{"formula": "AgCd2AlTe4", "sg": "I-42m", "case": "Li on Cd's site, in the growth that favours it most", "xc": "r²SCAN+rVV10 with HSE06 band edges", "defect formation energy at the valence band maximum (q = +1) [eV]": 1.40, "defect formation energy at the valence band maximum (q = 0) [eV]": 0.86, "defect formation energy at the valence band maximum (q = -1) [eV]": 0.92}
{"formula": "Cd4Te3S", "sg": "Pmm2", "case": "interstitial Te, in the growth that favours it most", "xc": "r²SCAN+rVV10 with HSE06 band edges", "defect formation energy at the valence band maximum (q = +3) [eV]": 2.05, "defect formation energy at the valence band maximum (q = +2) [eV]": 1.49, "defect formation energy at the valence band maximum (q = +1) [eV]": 1.36}
{"formula": "Ge3O4", "sg": "P42/mbc", "case": "interstitial H, in the growth that favours it most", "xc": "r²SCAN with HSE06 band edges", "defect formation energy at the valence band maximum (q = +1) [eV]": -0.11, "defect formation energy at the valence band maximum (q = 0) [eV]": 2.23, "defect formation energy at the valence band maximum (q = -1) [eV]": 3.74}
{"formula": "t-AlF₃", "case": "Fᵢ, in the growth environment that most promotes this defect", "xc": "r²SCAN with HSE06 band edges", "defect formation energy at the valence band maximum (q = +1) [eV]": 1.02, "defect formation energy at the valence band maximum (q = 0) [eV]": 2.40, "defect formation energy at the valence band maximum (q = -1) [eV]": 6.19}